DFT results

r²SCAN gives Ba8GaGe2 in C2/m (remark: metallic, and in good metals electrons carry most of the heat) a ratio of bulk to shear moduli (K/G) of 1.64, a longitudinal wave velocity of 2.55 km s⁻¹, a transverse sound velocity of 1.48 km s⁻¹, a Debye-averaged speed of sound of 1.64 km s⁻¹, a Debye temperature of 140 K and a minimum lattice contribution to the thermal conductivity of 0.25 W m⁻¹ K⁻¹.
r²SCAN+rVV10 predicts that Ba₂InBi₂ in P4/mbm (remark: metallic, and in good metals electrons carry most of the heat) has a ratio of bulk to shear moduli (K/G) of 2.14, a longitudinal wave velocity of 2.72 km s⁻¹, a transverse sound velocity of 1.46 km s⁻¹, a Debye-averaged speed of sound of 1.63 km s⁻¹, a Debye temperature of 144 K and a minimum lattice contribution to the thermal conductivity of 0.28 W m⁻¹ K⁻¹.
r²SCAN gives Ti₅Zn in Cmmm (remark: metallic, and in good metals electrons carry most of the heat) a ratio of bulk to shear moduli (K/G) of 2.00, a longitudinal wave velocity of 5.99 km s⁻¹, a transverse sound velocity of 3.28 km s⁻¹, a Debye-averaged speed of sound of 3.66 km s⁻¹, a Debye temperature of 426 K and a minimum lattice contribution to the thermal conductivity of 1.1 W m⁻¹ K⁻¹.
r²SCAN+rVV10 gives La₃SbN in P4/mbm (remark: metallic, and in good metals electrons carry most of the heat) a ratio of bulk to shear moduli (K/G) of 2.10, a longitudinal wave velocity of 4.31 km s⁻¹, a transverse sound velocity of 2.32 km s⁻¹, a Debye-averaged speed of sound of 2.59 km s⁻¹, a Debye temperature of 261 K and a minimum lattice contribution to the thermal conductivity of 0.57 W m⁻¹ K⁻¹.
r²SCAN+rVV10 predicts that Ca3BiTe4 in I4/mmm (remark: metallic, and in good metals electrons carry most of the heat) has a ratio of bulk to shear moduli (K/G) of 2.08, a longitudinal wave velocity of 3.70 km s⁻¹, a transverse sound velocity of 2.00 km s⁻¹, a Debye-averaged speed of sound of 2.24 km s⁻¹, a Debye temperature of 208 K and a minimum lattice contribution to the thermal conductivity of 0.42 W m⁻¹ K⁻¹.
r²SCAN gives La₂Au₄Ga₃Si in P-4m2 (remark: metallic, and in good metals electrons carry most of the heat) a ratio of bulk to shear moduli (K/G) of 2.83, a longitudinal wave velocity of 3.81 km s⁻¹, a transverse sound velocity of 1.87 km s⁻¹, a Debye-averaged speed of sound of 2.10 km s⁻¹, a Debye temperature of 228 K and a minimum lattice contribution to the thermal conductivity of 0.56 W m⁻¹ K⁻¹.
r²SCAN gives CuIn3P2S2 in P-4m2 a ratio of bulk to shear moduli (K/G) of 2.35, a longitudinal wave velocity of 4.82 km s⁻¹, a transverse sound velocity of 2.51 km s⁻¹, a Debye-averaged speed of sound of 2.81 km s⁻¹, a Debye temperature of 292 K and a minimum lattice contribution to the thermal conductivity of 0.67 W m⁻¹ K⁻¹.
r²SCAN gives V₄Fe₃Ru₂ in P-3m1 (remark: metallic, and in good metals electrons carry most of the heat) a ratio of bulk to shear moduli (K/G) of 2.21, a longitudinal wave velocity of 6.20 km s⁻¹, a transverse sound velocity of 3.29 km s⁻¹, a Debye-averaged speed of sound of 3.68 km s⁻¹, a Debye temperature of 468 K and a minimum lattice contribution to the thermal conductivity of 1.3 W m⁻¹ K⁻¹.
r²SCAN gives Sc₂Pt₉Zn in P4/mmm (remark: metallic, and in good metals electrons carry most of the heat) a ratio of bulk to shear moduli (K/G) of 2.47, a longitudinal wave velocity of 4.48 km s⁻¹, a transverse sound velocity of 2.30 km s⁻¹, a Debye-averaged speed of sound of 2.57 km s⁻¹, a Debye temperature of 308 K and a minimum lattice contribution to the thermal conductivity of 0.81 W m⁻¹ K⁻¹.
r²SCAN predicts that La8RuRh5 in I-4 (remark: metallic, and in good metals electrons carry most of the heat) has a ratio of bulk to shear moduli (K/G) of 3.48, a longitudinal wave velocity of 3.26 km s⁻¹, a transverse sound velocity of 1.49 km s⁻¹, a Debye-averaged speed of sound of 1.68 km s⁻¹, a Debye temperature of 169 K and a minimum lattice contribution to the thermal conductivity of 0.40 W m⁻¹ K⁻¹.
r²SCAN predicts that RuPt2 in Immm (remark: metallic, and in good metals electrons carry most of the heat) has a ratio of bulk to shear moduli (K/G) of 2.42, a longitudinal wave velocity of 4.76 km s⁻¹, a transverse sound velocity of 2.46 km s⁻¹, a Debye-averaged speed of sound of 2.75 km s⁻¹, a Debye temperature of 334 K and a minimum lattice contribution to the thermal conductivity of 0.89 W m⁻¹ K⁻¹.
r²SCAN predicts that Zr₂Cr₃Mn in C2/m (remark: metallic, and in good metals electrons carry most of the heat) has a ratio of bulk to shear moduli (K/G) of 1.43, a longitudinal wave velocity of 5.24 km s⁻¹, a transverse sound velocity of 3.15 km s⁻¹, a Debye-averaged speed of sound of 3.49 km s⁻¹, a Debye temperature of 407 K and a minimum lattice contribution to the thermal conductivity of 0.99 W m⁻¹ K⁻¹.
r²SCAN gives YNiAl₆ in P4/mmm (remark: metallic, and in good metals electrons carry most of the heat) a ratio of bulk to shear moduli (K/G) of 1.52, a longitudinal wave velocity of 7.04 km s⁻¹, a transverse sound velocity of 4.17 km s⁻¹, a Debye-averaged speed of sound of 4.62 km s⁻¹, a Debye temperature of 527 K and a minimum lattice contribution to the thermal conductivity of 1.3 W m⁻¹ K⁻¹.
r²SCAN predicts that Ca₄RuN₄ in P-1 has a ratio of bulk to shear moduli (K/G) of 1.95, a longitudinal wave velocity of 6.57 km s⁻¹, a transverse sound velocity of 3.63 km s⁻¹, a Debye-averaged speed of sound of 4.04 km s⁻¹, a Debye temperature of 486 K and a minimum lattice contribution to the thermal conductivity of 1.3 W m⁻¹ K⁻¹.
r²SCAN predicts that U₄Re₇Si₆ in Im-3m (remark: metallic, and in good metals electrons carry most of the heat) has a ratio of bulk to shear moduli (K/G) of 1.78, a longitudinal wave velocity of 5.08 km s⁻¹, a transverse sound velocity of 2.88 km s⁻¹, a Debye-averaged speed of sound of 3.20 km s⁻¹, a Debye temperature of 376 K and a minimum lattice contribution to the thermal conductivity of 0.94 W m⁻¹ K⁻¹.
r²SCAN predicts that PtIn₇GeO₈ in F-43m (remark: metallic, and in good metals electrons carry most of the heat) has a ratio of bulk to shear moduli (K/G) of 2.35, a longitudinal wave velocity of 5.12 km s⁻¹, a transverse sound velocity of 2.67 km s⁻¹, a Debye-averaged speed of sound of 2.99 km s⁻¹, a Debye temperature of 355 K and a minimum lattice contribution to the thermal conductivity of 0.93 W m⁻¹ K⁻¹.
r²SCAN gives LaCoGa in C2/m (remark: metallic, and in good metals electrons carry most of the heat) a ratio of bulk to shear moduli (K/G) of 1.85, a longitudinal wave velocity of 3.76 km s⁻¹, a transverse sound velocity of 2.10 km s⁻¹, a Debye-averaged speed of sound of 2.34 km s⁻¹, a Debye temperature of 257 K and a minimum lattice contribution to the thermal conductivity of 0.60 W m⁻¹ K⁻¹.
r²SCAN gives VCoPd in C2/m (remark: metallic, and in good metals electrons carry most of the heat) a ratio of bulk to shear moduli (K/G) of 2.67, a longitudinal wave velocity of 5.74 km s⁻¹, a transverse sound velocity of 2.87 km s⁻¹, a Debye-averaged speed of sound of 3.22 km s⁻¹, a Debye temperature of 409 K and a minimum lattice contribution to the thermal conductivity of 1.2 W m⁻¹ K⁻¹.
r²SCAN gives Cu₃Al₂ in R-3m (remark: metallic, and in good metals electrons carry most of the heat) a ratio of bulk to shear moduli (K/G) of 2.83, a longitudinal wave velocity of 5.69 km s⁻¹, a transverse sound velocity of 2.79 km s⁻¹, a Debye-averaged speed of sound of 3.13 km s⁻¹, a Debye temperature of 401 K and a minimum lattice contribution to the thermal conductivity of 1.2 W m⁻¹ K⁻¹.
r²SCAN predicts that potassium barium phosphate (KBaPO₄) in Pnma has a ratio of bulk to shear moduli (K/G) of 1.97, a longitudinal wave velocity of 4.98 km s⁻¹, a transverse sound velocity of 2.74 km s⁻¹, a Debye-averaged speed of sound of 3.06 km s⁻¹, a Debye temperature of 364 K and a minimum lattice contribution to the thermal conductivity of 0.93 W m⁻¹ K⁻¹.
r²SCAN+U predicts that Mg₂TaMoO₆ in P2₁/m has a ratio of bulk to shear moduli (K/G) of 2.12, a longitudinal wave velocity of 6.83 km s⁻¹, a transverse sound velocity of 3.68 km s⁻¹, a Debye-averaged speed of sound of 4.10 km s⁻¹, a Debye temperature of 551 K and a minimum lattice contribution to the thermal conductivity of 1.6 W m⁻¹ K⁻¹.
r²SCAN gives LaAuAl₂ in Cmcm (remark: metallic, and in good metals electrons carry most of the heat) a ratio of bulk to shear moduli (K/G) of 1.93, a longitudinal wave velocity of 4.44 km s⁻¹, a transverse sound velocity of 2.46 km s⁻¹, a Debye-averaged speed of sound of 2.74 km s⁻¹, a Debye temperature of 295 K and a minimum lattice contribution to the thermal conductivity of 0.68 W m⁻¹ K⁻¹.
r²SCAN+U predicts that iron aluminate (FeAl₂O₄) in I4₁/amd has a ratio of bulk to shear moduli (K/G) of 2.39, a longitudinal wave velocity of 8.68 km s⁻¹, a transverse sound velocity of 4.50 km s⁻¹, a Debye-averaged speed of sound of 5.03 km s⁻¹, a Debye temperature of 703 K and a minimum lattice contribution to the thermal conductivity of 2.2 W m⁻¹ K⁻¹. Measurements on FeAl2O4 (spinel, Fd-3m) find a longitudinal speed of sound of 8.674 km/s, a transverse speed of sound of 4.42 km/s (polycrystal, Hill average from single-crystal data) and a Debye temperature of 694.3 K (298 K, from elastic constants, ultrasonic pulse).
r²SCAN predicts that CaLa₄Mg₅ in P4/mmm (remark: metallic, and in good metals electrons carry most of the heat) has a ratio of bulk to shear moduli (K/G) of 1.63, a longitudinal wave velocity of 3.90 km s⁻¹, a transverse sound velocity of 2.27 km s⁻¹, a Debye-averaged speed of sound of 2.52 km s⁻¹, a Debye temperature of 237 K and a minimum lattice contribution to the thermal conductivity of 0.47 W m⁻¹ K⁻¹.